Within PET-OMAD-S (machine-learned potential), ZrTiS4 (space group P21/m) is found to have a conventional cell volume (12 atoms) of 217.4 Å³.

Sc3SiSe (space group P21/m) was studied in DFT (r2SCAN), where its conventional cell volume (Z = 2) equals 219.8 Å³.

Pt₂TeSe₃ (space group P2/m) was studied in r2SCAN+D3(BJ), where its cell volume (12 atoms) equals 261.9 Å³ and its volume per atom equals 21.83 Å³.

Within MACE-MPA-0 (machine-learned potential), Li4Ti2SiGeO10 (space group P-4m2) is found to have a cell volume V (18 atoms) of 196.3 Å³ and a volume per atom of 10.90 Å³.

Within DFT (r2SCAN), RbLi₂Sb (space group R3̄m) is found to have a unit cell volume (hexagonal axes) of 361.3 Å³ and a number of atoms in the cell of 12.

Within DFT (r2SCAN), scandium tantalate (space group I4₁/a) is found to have a conventional cell volume of 262.9 Å³ and a number of formula units Z of 4.

InAlP₂ (space group P4̄m2) was studied in DFT (LDA), where its unit cell volume equals 89.10 Å³ and its number of formula units Z equals 1.

Within SCAN, W4Nb3 (space group R-3m) is found to have a unit-cell volume (hexagonal axes) of 346.0 Å³ and a number of formula units Z of 3.